* MoN(10-10) on a tetragonal ZrO2(001) substrate: r2SCAN+rVV10 minimum atom–atom distance between film and substrate 1.99 Å
* C2/m CuAl(001) on F-43m LiAlGe(110): r2SCAN+rVV10 minimum atom–atom distance between film and substrate 2.46 Å, interfacial dipole shift 0.858 eV
* R-3 Ba2BiSbO6(01-12) on P63/mmc AgAlO2(10-10): r2SCAN+rVV10 minimum atom–atom distance between film and substrate 2.31 Å
* Fm-3m Au(111) on Pnma LaAsTe(001): r2SCAN+rVV10 minimum atom–atom distance between film and substrate 2.73 Å, interfacial dipole shift 1.31 eV
* Nd(0001) on a KErTe2(10-14) substrate: r2SCAN+rVV10 minimum atom–atom distance between film and substrate 3.27 Å, interfacial dipole shift 0.24 eV
* P63/mmc Ru(10-11) on I-42d ZnSnSb2(101): r2SCAN+rVV10 minimum atom–atom distance between film and substrate 2.58 Å, interfacial dipole shift 0.48 eV
* Al(100) on an AuI(001) substrate: r2SCAN+rVV10 minimum atom–atom distance between film and substrate 3.52 Å, interfacial dipole shift 0.153 eV
* I4/mcm CuAl2(101) on Pm-3m Ca3BiN(100): r2SCAN+rVV10 minimum atom–atom distance between film and substrate 1.82 Å, interfacial dipole shift 2.48 eV
* Fm-3m Pt(100) on Fm-3m HgF2(111), fit 3: r2SCAN+rVV10 minimum atom–atom distance between film and substrate 2.25 Å, interfacial dipole shift -0.633 eV
* NbAs(103) on a Bi2O2Te(101) substrate: r2SCAN+rVV10 minimum atom–atom distance between film and substrate 2.78 Å
* LaMg3(100) on a SrMoO4(001) substrate: r2SCAN+rVV10 minimum atom–atom distance between film and substrate 2.37 Å, interfacial dipole shift -0.260 eV
* SiO2(100) [P41212] on a LiF(100) substrate: r2SCAN+rVV10 minimum atom–atom distance between film and substrate 1.65 Å
* Fe(111) on a Bi2O2Te(101) substrate: r2SCAN+rVV10 minimum atom–atom distance between film and substrate 1.83 Å
* Hf(10-11) on a Cu2ZnSnSe4(100) substrate: r2SCAN+rVV10 minimum atom–atom distance between film and substrate 2.57 Å, interfacial dipole shift -1.28 eV
* Hf(10-10) on a Ba2HfS4(001) substrate: r2SCAN+rVV10 minimum atom–atom distance between film and substrate 2.44 Å, interfacial dipole shift 1.55 eV
* Ti2AlN(0001) on a tetragonal HfO2(001) substrate: r2SCAN+rVV10 minimum atom–atom distance between film and substrate 2.05 Å, interfacial dipole shift 0.915 eV
* TaTe2(20-1) on a RbErS2(10-14) substrate: r2SCAN+rVV10 minimum atom–atom distance between film and substrate 3.45 Å, interfacial dipole shift 0.60 eV
* YMg(110) on a Sr3P4(010) substrate: r2SCAN+rVV10 minimum atom–atom distance between film and substrate 2.59 Å, interfacial dipole shift 1.24 eV
* CaF2(110) on a trigonal SiO2(10-10) substrate: r2SCAN+rVV10 minimum atom–atom distance between film and substrate 1.60 Å
* Ni(111) on a ZnSe2(110) substrate: r2SCAN+rVV10 minimum atom–atom distance between film and substrate 2.24 Å, interfacial dipole shift -0.11 eV
* Bi4Se3(0001) on a Ca2SnO4(010) substrate: r2SCAN+rVV10 minimum atom–atom distance between film and substrate 2.36 Å, interfacial dipole shift 1.28 eV
* Dy(10-10) on a CaHCl(001) substrate: r2SCAN+rVV10 minimum atom–atom distance between film and substrate 2.86 Å, interfacial dipole shift 0.638 eV
* Nb5N6(10-10) on a cubic ZnS(100) substrate: r2SCAN+rVV10 minimum atom–atom distance between film and substrate 2.22 Å, interfacial dipole shift -0.58 eV
* Pt2Si(101) on a TeO2(100) substrate: r2SCAN+rVV10 minimum atom–atom distance between film and substrate 2.21 Å, interfacial dipole shift 0.677 eV